{"formula": "hexagonal Pm(0001)/SiC(110) [F-43m]", "xc": "r²SCAN+rVV10 with HSE06 band edges", "remark": "this method failed a lab check: a barrier's change between two metals on one substrate; 4f levels left out", "electron Schottky barrier [eV]": 0.83, "hole Schottky barrier [eV]": 1.40}
{"formula": "P63/mmc Ti2AlN(0001) on P-4m2 InGaP2(100) [zincblende (110)]", "xc": "r²SCAN+rVV10 with HSE06 band edges", "remark": "this method failed a lab check: a barrier's change between two metals on one substrate", "electron Schottky barrier [eV]": 0.63, "hole Schottky barrier [eV]": 1.15}